Calculations on ScBiSiO₅ (#14) with r²SCAN yield a crystal density of 5.60 g/cm^3, a formation energy with respect to competing phases of 2 meV atom⁻¹ and a cohesion energy of 5.91 eV per atom.
With vdW-DF2, we obtain for BeNi2Si (P4/mmm) a bulk modulus B of 155 GPa.
Calculations on VN (vanadium nitride) (#189) with HSE06 yield a density of states N(E) averaged over approximately E_F ± 0.2 eV of 0.194 states/eV per atom.
Calculations on monoclinic AlGaO₃ with r²SCAN yield a Fröhlich coupling constant α for electrons of 1.48, a polaron binding energy E_pol (electron) of 129 meV, a m*_pol (electron) of 0.46 m₀, a hole polaron coupling constant (Froehlich alpha) of 5.06, a binding energy E_pol of a hole polaron of 467 meV and an average ħω_LO of 85 meV.
With r²SCAN, we obtain for the Eu-Au-Al compound EuAuAl₆ (#123) a ρ × λ (worst axis) of 24.5 ×10⁻¹⁶ Ω m².
With r²SCAN, we obtain for Rb₂KCaF₅ (rubidium potassium calcium fluoride) (#123) a formation energy of -3.3 eV per atom.
With a dielectric-dependent hybrid + SOC, we obtain for a KNbO₃/PbTiO₃ heterostructure, strained to KNbO₃ (001) (remark: this method failed a lab check: barrier for electrons) an electron barrier from the first layer into the second layer of 0.469 eV.
Calculations on Hf₂GeSb (#160) with r²SCAN yield a Fermi-level density of states of 0.50 per eV per atom.
Calculations on ScNi2Sb (P63/mmc) with r²SCAN yield an interband ε_2 averaged over 800–2500 nm of 30.
With r²SCAN, we obtain for MgRhGa (I4mm) an average QTAIM charge of Mg of 1.59 e, an average QTAIM charge of Rh of -1.43 e and an average QTAIM charge of Ga of -0.16 e.
Calculations on PrAuGe (praseodymium gold germanide) (#186) with r²SCAN + SOC (remark: The undoped crystal's own electrons and holes change the coefficient by 10 μV/K or more up to 10²¹ per cm³ at 300 K, up to 10²¹ at 600 K and up to 10²¹ at 900 K, and the second set's often at heavier doping and lower temperature too. Those values, of which some even have their sign reversed, hang on the overlap, and on giving electrons and holes the same relaxation time. r2SCAN can close a real gap. In the DFT code and without spin-orbit coupling, HSE06 gives these bands no gap) yield an undoped electrical conductivity over relaxation time along the a axis at 300 K of 120 ×10¹⁸ per Ω m s, an undoped electrical conductivity over relaxation time along the a axis at 600 K of 120 ×10¹⁸ per Ω m s, an undoped electrical conductivity over relaxation time along the a axis at 900 K of 120 ×10¹⁸ per Ω m s, an intrinsic c-axis conductivity per unit relaxation time (σ_c/τ) at T = 300 K of 42 ×10¹⁸ per Ω m s, an intrinsic c-axis conductivity per unit relaxation time (σ_c/τ) at T = 600 K of 44 ×10¹⁸ per Ω m s and an intrinsic c-axis conductivity per unit relaxation time (σ_c/τ) at T = 900 K of 48 ×10¹⁸ per Ω m s.
With r²SCAN+U shifted to the HSE06 gap, we obtain for MnNa₂P₂O₇ (#1) a photon energy at which the direct absorption coefficient reaches 1 μm⁻¹ of 6.17 eV, a computed absorption onset energy minus bandgap of 1.37 eV, a photon energy at which the direct absorption coefficient reaches 10 μm⁻¹ of 7.98 eV, a direct-transition absorption coefficient α(589 nm) of 0.00 per μm and a limiting efficiency of a 0.5-micrometre-thick solar cell based on the direct absorption spectrum of 0.0 %.